Computed values

When indium(I) chloride (InCl) (space group Cmcm) is calculated with HSE06+D3, the cell volume is 224.6 Å³ and the number of formula units Z is 4.
We ran GGA-PBE on zinc germanium nitride (ZnGeN2) (space group R-3m) and found that its cell volume (hexagonal axes) is 118.4 Å³ and its number of formula units Z is 3.
We ran PET-OMat-S (machine-learned potential) on Ta8Nb3 (space group C2/m) and found that its cell volume (22 atoms) is 401.9 Å³ and its volume per atom is 18.27 Å³.
We ran r2SCAN+U on CrCoLiO4 (space group C2/c) and found that its cell volume (28 atoms) is 268.8 Å³ and its volume per atom is 9.600 Å³.
When V2Sc2O7 (space group C2/m) is calculated with r²SCAN, the cell volume is 279.4 Å³, the number of formula units Z is 2 and the volume per atom is 12.70 Å³.
We ran r2SCAN+rVV10 on GaCd3Cu8GdGe3Te4Se12 (space group Pm) and found that its cell volume (Z = 1) is 770.9 Å³.
When Na3NbS2Se2 (space group Fmm2) is calculated with LDA, the cell volume is 717.2 Å³, the number of atoms in the cell is 32 and the volume per atom is 22.41 Å³.
We ran GGA-PBEsol on MnP-type PdSi (space group Pnma) and found that its cell volume (8 atoms) is 116.7 Å³ and its volume per atom is 14.59 Å³.
We ran r²SCAN on Tl6MgNa2 (space group P6_3/mcm) and found that its cell volume (Z = 2) is 506.5 Å³.
We ran r²SCAN on Mo8AlSi15 (space group P4mm) and found that its cell volume is 322.6 Å³ and its number of formula units Z is 1.
When ReMoS4 (space group Pm) is calculated with PBE+D3(BJ), the cell volume is 102.1 Å³ and the number of atoms in the cell is 6.
When CrCu2Se4 (space group Aem2) is calculated with rev-vdW-DF2, the cell volume (Z = 4) is 593.6 Å³.
When ordered Hf0.25Zr0.75S2 (space group Amm2) is calculated with SevenNet-0 (machine-learned potential), the cell volume is 496.7 Å³ and the number of atoms in the cell is 24.
We ran GGA-PBEsol on Ti3Sb (space group Cmcm) and found that its cell volume is 273.8 Å³, its number of formula units Z is 4 and its volume per atom is 17.11 Å³.
When CuCa (space group P6_3/mmc) is calculated with GGA-PBEsol, the cell volume is 205.5 Å³, the number of formula units Z is 4 and the volume per atom is 25.69 Å³.
When yttrium niobate (YNbO4) (space group P2/c) is calculated with SevenNet-0+D3(BJ) (machine-learned potential), the cell volume is 148.9 Å³ and the number of atoms in the cell is 12.